r2SCAN meta-GGA run on SrMgAsF (P4/nmm, No. 129), T = 600 K finished: phononic part of the thermal conductivity for heat flow along the crystallographic a axis = 3.2 W/m-K, b-axis lattice thermal conductivity = 3.2 W/m-K, c-axis lattice thermal conductivity = 1.4 W/m-K
r2SCAN meta-GGA run on SrGa2(P2O7)2 (P-1), at 300 K finished: phononic part of the thermal conductivity for heat flow along the crystallographic a axis = 3.3 W/m-K, b-axis lattice thermal conductivity = 3.7 W/m-K, c-axis lattice thermal conductivity = 2.5 W/m-K
r2SCAN+rVV10 run on Ba3YScS6 (R-3c, No. 167), T = 300 K finished: κ_lat = 2.3 W/m-K, lattice thermal conductivity κl in the absence of isotopic disorder = 2.3 W/m-K, lattice thermal conductivity κL for 100 nm grains = 1.6 W/m-K, lattice thermal diffusivity αL = 1.6 mm²/s, constant-volume heat capacity = 1.47 MJ/(m³ K), heat-capacity-weighted mean anharmonic linewidth relative to frequency (%) = 2.1
r2SCAN meta-GGA run on Li5TaO5 (C2/m, No. 12), T = 300 K finished: κ_lat = 5.1 W/m-K, lattice thermal conductivity κl in the absence of isotopic disorder = 5.1 W/m-K, lattice thermal conductivity κL for 100 nm grains = 3.8 W/m-K, lattice thermal diffusivity αL = 1.6 mm²/s, constant-volume heat capacity = 3.17 MJ/(m³ K), heat-capacity-weighted mean anharmonic linewidth relative to frequency (%) = 4.6
r2SCAN+U run on YBiNi2O6 (R3, No. 146), T = 300 K finished: phononic part of the thermal conductivity for heat flow along the crystallographic a axis = 8.4 W/m-K, b-axis lattice thermal conductivity = 8.4 W/m-K, c-axis lattice thermal conductivity = 8.2 W/m-K
r2SCAN meta-GGA run on ZnAlPSe (R3m, No. 160), T = 600 K finished: phononic part of the thermal conductivity for heat flow along the crystallographic a axis = 12 W/m-K, b-axis lattice thermal conductivity = 12 W/m-K, c-axis lattice thermal conductivity = 8.9 W/m-K
r2SCAN+U run on MgNiO2 (P4/mmm, No. 123), T = 600 K finished: phononic part of the thermal conductivity for heat flow along the crystallographic a axis = 20 W/m-K, b-axis lattice thermal conductivity = 20 W/m-K, c-axis lattice thermal conductivity = 18 W/m-K
r2SCAN meta-GGA run on Al2CrS4 (I-4, No. 82), T = 600 K finished: phononic part of the thermal conductivity for heat flow along the crystallographic a axis = 3.1 W/m-K, b-axis lattice thermal conductivity = 3.1 W/m-K, c-axis lattice thermal conductivity = 3.0 W/m-K